[r2SCAN] BaSrZrSnO6 (space group F-43m): cell volume V = 565.6 Å³, number of atoms in the cell = 40, volume per atom = 14.14 Å³
[PET-OMat-S (machine-learned potential)] Mn2Co2PtNi3 (space group C2/m) (remark: not the ground state): cell volume V (16 atoms) = 193.3 Å³
[r2SCAN] Ti2VC3 (space group Immm): cell volume V = 116.2 Å³, number of atoms in the cell = 12
[LDA] Bi5Sb3 (space group R3m): cell volume V (hexagonal axes) = 770.9 Å³, number of formula units Z = 3, volume per atom = 32.12 Å³
[r2SCAN] CdSnSb2 (space group I-42d): cell volume V = 559.7 Å³, number of atoms in the cell = 16, volume per atom = 34.98 Å³
[r2SCAN] Hf2TiV6Mn3 (space group Immm): cell volume V = 337.0 Å³, number of formula units Z = 2
[PBE] In5AlN6 (space group Pmm2): cell volume V (12 atoms) = 180.5 Å³
[r²SCAN+rVV10] MgLaZnIn2 (space group I4mm): cell volume V = 240.2 Å³, number of formula units Z = 2, volume per atom = 24.02 Å³
[r2SCAN] Cu2Ni3Sn2 (space group R-3m): cell volume V (hexagonal axes, 21 atoms) = 290.0 Å³, volume per atom = 13.81 Å³
[PBEsol] TiNiSi2 (space group Pmn21): cell volume V = 101.9 Å³, number of atoms in the cell = 8
[r2SCAN] GaS (space group Pnnm): cell volume V (Z = 4) = 182.7 Å³, volume per atom = 22.84 Å³
[rev-vdW-DF2] B3N2Sb (space group P3m1): cell volume V (Z = 1) = 62.03 Å³